DFT results

r2SCAN predicts that intermetallic IrNi6CuAg4 [Imm2] has a net magnetization of 0.35 μB/atom.

HSE06 gives W_{Ta} (site 2 of 2) in hafnium tantalum niobium carbide (HfTaNbC3) [P4mm] (1 in every 8 substituted) a near-Fermi-level density of states (DOS, window half-width ≈ 0.4 eV) of 0.240 states/eV per atom.

r2SCAN predicts that intermetallic MnAuAl2 [P4/mmm] has an intraband plasma frequency of 4.71 eV, an RMS Fermi velocity of 6.38 ×10⁵ m/s, a bulk resistivity × electron mean free path of 14.9 ×10⁻¹⁶ Ω m², a min. plasma freq. of 4.45 eV, an ωp,max of 5.19 eV and a ρ0λ along the best axis of 13.0 ×10⁻¹⁶ Ω m².

r²SCAN+rVV10 predicts that TlHg5Cl11 [C2/m] has a VB1–VB2 splitting of 0.10 eV.

r²SCAN shifted to the HSE06 gap predicts that RbCr3S5 [C2/m] has a n(0) of 2.71, an electronic contribution to the dielectric constant of 7.36, a n at 589 nm of 3.05, a birefringence Δn at long wavelengths of 0.158, a birefringence (λ = 589 nm) of 0.234 and an absorption threshold for vertical transitions at α = 1 μm⁻¹ of 2.56 eV.

r2SCAN gives intermetallic Ba3Sn2 [P4_32_12] a powder SHG coefficient of 0.00 pm/V and a max. d_SHG (all polarizations parallel) of 0.00 pm/V.

r2SCAN predicts that the (010) surface of Bi3AlO6 [Cmc21] (ending in 2 O over O, from the bulk band edges) has a valence band maximum below the vacuum level of 6.31 eV.

r2SCAN predicts that the Mössbauer signal from 193Ir nuclei in intermetallic Ca8IrPd2 [C2/m] has a δIS (Ir, rel. to Ir metal) of 1.94 mm/s.

r2SCAN predicts that cubic caesium perchlorate has a principal EFG component Vzz at the Cs site of 0.00 ×10²¹ V/m², a principal EFG component Vzz at the Cl site of 0.00 ×10²¹ V/m², a principal EFG component Vzz at the O site of 19.5 ×10²¹ V/m², an O quadrupolar asymmetry parameter ηQ of 0.00, a size of the O NMR quadrupolar coupling CQ of 12.0 MHz and a highest O NQR frequency of 3.61 MHz.

r²SCAN with HSE06 band edges predicts that F vacancy in PtF4 [Fdd2] (site 16b at 0.12 0.09 0.78, in the growth that favours it most) (remark: further charges may be stable) has a formation energy at the VBM for charge state 0 of 0.52 eV and a formation energy at the VBM for charge state -1 of 3.33 eV.

r²SCAN+rVV10 with HSE06 band edges gives 6H SiC(0001)B on I41/amd CaCrO4(110) a valence-band edge of SiC above that of CaCrO4 of 2.45 eV and a conduction-band edge of SiC above that of CaCrO4 of 1.81 eV.

r²SCAN with HSE06 band edges predicts that H_{i} in calcium aluminum tin oxide (Ca2Al2Sn2O9) [Pbcn] (growth conditions giving the lowest defect formation energy) (remark: further charges may be stable) has a formation energy at the VBM for charge state +1 of -2.24 eV and a formation energy at the VBM for charge state -1 of 7.00 eV.